hexagonal Cu$_3$Ge (space group P6$_3$/mmc, No. 194) by DFT-r2SCAN -> ΔH$_f$ 0.02 eV atom⁻¹